{"formula": "ordered MgSn0.5Si0.5N2", "sg": "I-42m", "xc": "DFT-r2SCAN", "remark": "signs depend on the cell's orientation", "electrons' part of the Pockels coefficient (r41) [pm/V]": -0.09, "electrons' part of the Pockels coefficient (r63) [pm/V]": -0.08}
{"formula": "C16H12CdO5", "sg": "P2/c", "xc": "r2SCAN+rVV10", "distance to the next valence band [eV]": 0.48}